CuZn2AlTe4 [I-42m]; derived from AMSET without the carriers' screening of phonons (r2SCAN's bands fitted to HSE06's, with spin-orbit coupling), and from the phonons' Boltzmann equation (r2SCAN); dimensionless figure of merit at 600 K, optimized over hole concentration, with the phonon thermal conductivity scaled from 300 K 0.179
ternary skutterudite Ge$_{3}$Ir$_{2}$Se$_{3}$; derived from AMSET without the carriers' screening of phonons (r2SCAN's bands fitted to HSE06's, with spin-orbit coupling), and from the phonons' Boltzmann equation (r2SCAN); dimensionless figure of merit at 600 K, optimized over hole concentration, with the phonon thermal conductivity scaled from 300 K 0.104
CuAu$_{2}$TaTe$_{4}$ [P$\bar{4}$2m], temperature: 300; derived from AMSET without the carriers' screening of phonons (r2SCAN's bands fitted to HSE06's, with spin-orbit coupling), and from the phonons' Boltzmann equation (r2SCAN); dimensionless figure of merit at 600 K, optimized over hole concentration, with the phonon thermal conductivity scaled from 300 K 0.78
RbSb [P2$_{1}$2$_{1}$2$_{1}$]; derived from AMSET without the carriers' screening of phonons (r2SCAN's bands fitted to HSE06's, with spin-orbit coupling), and from the phonons' Boltzmann equation (r2SCAN); dimensionless figure of merit at 600 K, optimized over hole concentration, with the phonon thermal conductivity scaled from 300 K 0.774